Simulation summary

tetragonal Sr3Ge2O7 (I4/mmm)
functional: r2SCAN
total spin moment per formula unit: 0.00 μB